Computed values

## K₆Be₄O(CO₃)₆ [R3̄]
HSE06 results
calculated bandgap: 6.67 eV

## Ta2Se3 [P21/m], -0.75% biaxial strain in the (100) plane
HSE06 results
calculated bandgap: 0.00 eV

## WZ GaAs, +1.8% [0001]/[11̄00] shear strain
HSE06 results
calculated bandgap: 1.32 eV
experimental value: unstrained GaAs (zincblende, F-43m): band gap 1.4 eV

## Hg3Cu [Pm-3m]
HSE06 results
calculated bandgap: 0.00 eV